Compound	Space group	System	Theory	Remark	Result
CsPmTiSe4	P21/m	-	r2SCAN+rVV10 shifted to the HSE06 gap	-	refractive index n for 589 nm light polarised normal to (001) 2.54; refractive index nb at 589 nm 2.70; na(589 nm) 2.73
Cs2Ba3Cu2Sb2S10	C2/m	Ba vacancy defect, site at 0 0 0, multiplicity 2, Wyckoff letter a	r2SCAN+rVV10 with HSE06 band edges	further charges may be stable	transition level ε(0/+2) measured from the VBM 0.06 eV; transition level ε(0/+2) measured down from the CBM 2.35 eV; transition level ε(−2/0) measured from the VBM 0.49 eV; transition level ε(−2/0) measured down from the CBM 1.93 eV
Sr2V2O4(SeO3)3	P2_1/c	-	r2SCAN	-	electron effective mass along c 9.6 m_0; electron m* (∥ b) 12 m_0
Cr-Mn compound Cr3Mn	P4/mmm	-	r2SCAN	-	unscreened Drude plasma frequency ħω_p 3.59 eV; smallest principal value of unscreened ħω_p 2.91 eV; lowest bulk plasmon energy 15.56 eV; solar absorptance αs (opaque) 51 %; VLT (10 nm film) 29 %; hyperbolic spectral bandwidth Δ(ħω) 0.00 eV
LaAl3(BO3)4	R32	temperature: 600, mass of: Al, mass: 55.9	Boltzmann equation in r2SCAN+U, with Al's mass set to 55.9	-	orientation-averaged phonon thermal conductivity at 600 K from the Boltzmann transport equation using r²SCAN+U and a modified mass for one element 4.22 W/(m K); κL along the highest-κL direction with one element's mass modified (BTE, r²SCAN+U, 600 K) 4.35 W/(m K); lattice thermal conductivity along the least conductive direction at 600 K (BTE, r2SCAN+U, atomic mass of one element modified) 3.97 W/(m K); max/min anisotropy of κ_lat at 600 K from the r2SCAN+U phonon BTE with mass substitution on one element 1.09; average isotopically pure lattice thermal conductivity at 600 K (BTE, r2SCAN+U, atomic mass of one element modified) 4.26 W/(m K); mean relative phonon linewidth at 600 K (BTE, r2SCAN+U, one element's mass changed) 2.60 %
CdI2-type SiS2	P-3m1	-	HSE06+D3(BJ)	-	computed min. direct gap 2.911 eV
Ru-Ir-Ni compound Ru2IrNi	Pmm2	-	PBEsol	-	lowest q = 0 optical phonon frequency ν_opt (minus sign if imaginary) 128.5 1/cm; electron-phonon interaction constant lambda 0.473; electron mean free path at 300 K 4.196 nm
CH8CuN2O5P2	C2/c	-	r2SCAN+rVV10	-	shear modulus G 10.3 GPa; elastic modulus (E) 26.9 GPa; lateral contraction ratio ν 0.31; volumetric mass density 2.38 g/cc; bulk modulus of elasticity 19.3 GPa; universal anisotropic index 4.4
La-Y-In-Al compound LaYInAl	F-43m	-	r2SCAN	-	L* 82; redness (a*) 2; CIE b* -2; CIELAB chroma C* 2
BiPdTe	Pmn21	-	r2SCAN+rVV10	-	electronic density of states at the Fermi level N(EF) 0.52 per eV per atom
Pt5PbSi (platinum lead silicide)	P4/mmm	-	HSE06 with spin–orbit coupling	-	ni(300 K) 1e+21 cm^-3; ni(600 K) 1e+21 cm^-3; ni(900 K) 1.1e+21 cm^-3
Ni-Zn-Ga compound Ni7Zn2Ga3	Fmmm	-	r2SCAN	-	hyperbolic spectral bandwidth Δ(ħω) 0.00 eV; mean interband ε″ (800–2500 nm) 34
CdIn2PbO6	R3	-	PBEsol	-	lowest q = 0 optical phonon frequency ν_opt (minus sign if imaginary) 96.99 1/cm
Co-Pt-Cu compound CoPt2Cu	R-3m	-	r2SCAN	-	density of states at the Fermi level with spin-orbit coupling 0.74 per eV per atom; cohesive energy per atom with spin-orbit coupling (SOC) 4.81 eV per atom
Cs2PdBr2F4	I4/mmm	-	r2SCAN+rVV10	-	ΔE_hull 33 meV/atom; energy of cohesion 3.35 eV per atom; volumetric mass density 4.94 g/cc
Zn2SiTe4	I-42m	-	HSE06	-	formation enthalpy -0.39 eV per atom
La2Rh3Cd	R-3m	-	PBEsol	without LO-TO splitting	maximum zone-center phonon frequency (no LO-TO splitting) 268 1/cm
Tl3Y2PuTe6 (thallium yttrium plutonium telluride)	C2/m	-	r2SCAN+rVV10	-	E(VB) − E(VB−1) in the spin channel of the valence-band maximum 0.20 eV
Mg-Ni-In compound MgNi2In4	R-3m	-	r2SCAN	-	L* 79; redness (a*) 3; CIE b* -7; CIELAB chroma C* 7
Mg2ZnO3 (magnesium zinc oxide)	Cmc2_1	substitutional F impurity at the O site, Wyckoff position 4a at (0, 0.33, 0.89), chemical potentials most favourable to the defect	r2SCAN with HSE06 band edges	-	formation energy at the VBM for charge state +1 -2.36 eV; formation energy at the VBM for charge state 0 1.82 eV; formation energy at the VBM for charge state -1 6.63 eV
In2AlGaSe6 (indium aluminum gallium selenide)	P1	+2.25% uniaxial strain parallel to [001]	r2SCAN	-	volume per atom 27.8 Å3/atom
Sr-Ag-Sn compound Sr3Ag3Sn8	C2/m	-	r2SCAN	-	per-atom electron population of the occupied Ag(4d) states 9.8; band center ε_4d − EF of occupied Ag states -5.19 eV; per-atom electron population of the occupied Sn(5s) states 1.6; band center ε_5s − EF of occupied Sn states -7.23 eV; per-atom electron population of the occupied Sn(5p) states 2.9; band center ε_5p − EF of occupied Sn states -2.93 eV
PS3F	Pc	-	r2SCAN and r2SCAN+rVV10	-	static k value 4.7
Ti-W-Ru compound Ti5WRu4	P4/mmm	(101) face, 9.0 Å thick	mBEEF	doubtful: it includes the strain energy of another functional's geometry	E_surf 2.98 J/m²